Q: What does HSE06 give for monoclinic Cd1 Cu2 Se2 Sn1 Te2 (C2)?
A: The cell volume V (16 atoms) is 441.3 Å³.

Task: estimate the HSE06 result for Rb2SiH6 (Fm-3m).
Answer: cell volume V 541.0 Å³ and number of atoms in the cell 36

Task: estimate the r²SCAN+rVV10 result for Na2ZnGe2S6 (Cc).
Answer: cell volume V 997.9 Å³, number of formula units Z 4 and volume per atom 22.68 Å³

Q: What does r²SCAN+D4 give for trigonal Te (P3₁21)?
A: The cell volume V (3 atoms) is 104.0 Å³.

Q: What does r2SCAN give for tetragonal H1 Hf4 Mg4 N16 Zr8 (I4mm)?
A: The cell volume V is 748.4 Å³ and the number of formula units Z is 2.

Task: estimate the r2SCAN result for orthorhombic Au7 Ca1 Zn5 (Imm2).
Answer: cell volume V (26 atoms) 443.8 Å³

Task: estimate the mBEEF result for tetragonal Cr1 N2 Ru1 Ta2 (P4mm).
Answer: cell volume V 67.64 Å³ and number of atoms in the cell 6

Q: What does PBEsol give for AlPTe3Se (P1)?
A: The cell volume V is 177.8 Å³, the number of atoms in the cell is 6 and the volume per atom is 29.64 Å³.

Task: estimate the MACE-MPA-0 (machine-learned potential) result for tetragonal Co4 Fe3 Si1 (I4/mmm).
Answer: cell volume V 361.7 Å³, number of formula units Z 4 and volume per atom 11.30 Å³

Task: estimate the PBE result for CdMnTi2O6 (R3).
Answer: cell volume V (hexagonal axes, Z = 3) 345.6 Å³ and volume per atom 11.52 Å³

Task: estimate the r2SCAN result for tetragonal Si1 Ta1 Ti1 (I4/mmm).
Answer: cell volume V (Z = 4) 198.8 Å³ and volume per atom 16.57 Å³

Q: What does MS-PBEl give for orthorhombic Nb1 Ni2 (Immm)?
A: The cell volume V (Z = 2) is 76.81 Å³.

Task: estimate the PET-MAD-S 1.6 (machine-learned potential) result for trigonal ordered Ga₀.₅Al₀.₅N (P3m1).
Answer: cell volume V 130.9 Å³, number of atoms in the cell 12 and volume per atom 10.91 Å³

Q: What does r2SCAN give for monoclinic B1 S5 Th6 (C2/m)?
A: The cell volume V is 562.3 Å³, the number of formula units Z is 2 and the volume per atom is 23.43 Å³.

Task: estimate the r2SCAN result for rhombohedral Cd1 Pb4 S5 (R-3m).
Answer: cell volume V (hexagonal axes, Z = 3) 758.1 Å³

Task: estimate the SevenNet-0 (machine-learned potential) result for fcc Pt.
Answer: cell volume V (4 atoms) 63.00 Å³

Task: estimate the r2SCAN result for monoclinic Ge2 Pb1 Pr2 S8 (Cc).
Answer: cell volume V (52 atoms) 1294 Å³ and volume per atom 24.88 Å³

Task: estimate the r²SCAN+U+rVV10 result for tetragonal Cl2 Fe2 O7 Pb5 (I4/mmm).
Answer: cell volume V (32 atoms) 541.8 Å³

Task: estimate the r²SCAN+rVV10 result for monoclinic Ir1 La4 P1 Se2 (P2/m).
Answer: cell volume V (8 atoms) 223.6 Å³

Q: What does r2SCAN give for tetragonal Bi1 Pd6 Tl1 (P4/mmm)?
A: The cell volume V is 134.7 Å³ and the number of formula units Z is 1.

Q: What does PBEsol give for ScNbH2 (Pmmm)?
A: The cell volume V is 45.19 Å³ and the number of formula units Z is 1.

Q: What does r²SCAN+rVV10 give for monoclinic Cr5 Cu2 Se8 (Pm)?
A: The cell volume V is 288.8 Å³ and the number of atoms in the cell is 15.

Q: What does PBEsol give for cubic I3 La1 (Fm-3m)?
A: The cell volume V (16 atoms) is 521.6 Å³.

Task: estimate the BLYP result for tetragonal Na₃SbS₄ (P-42₁c).
Answer: cell volume V 448.8 Å³ and number of atoms in the cell 16

Q: What does r2SCAN give for antifluorite Li₂S (Fm-3m)?
A: The cell volume V (Z = 4) is 183.6 Å³.

Q: What does r²SCAN+rVV10 give for orthorhombic Ag1 Li1 Na2 Te2 (Pmc2₁)?
A: The cell volume V is 288.4 Å³, the number of formula units Z is 2 and the volume per atom is 24.03 Å³.

Task: estimate the r2SCAN result for tetragonal Au3 Nb1 Zn2 (P4/mmm).
Answer: cell volume V 97.62 Å³ and number of atoms in the cell 6

Task: estimate the r2SCAN result for tetragonal Al1 Co1 Pt1 Ti1 (I-4m2).
Answer: cell volume V 108.5 Å³ and number of atoms in the cell 8

Q: What does HSE06 give for tetragonal Ge1 Sn7 (I-42m)?
A: The cell volume V is 420.2 Å³ and the number of formula units Z is 2.

Q: What does r2SCAN give for tetragonal Li2 Ni1 O4 Sn1 (I-4m2)?
A: The cell volume V (16 atoms) is 151.7 Å³.

Q: What does r²SCAN+rVV10 give for monoclinic Cl4 Hf1 (P2/c)?
A: The cell volume V (Z = 2) is 268.3 Å³.

Q: What does r2SCAN give for XA-type Fe₂CoSi?
A: The cell volume V is 172.0 Å³ and the number of formula units Z is 4.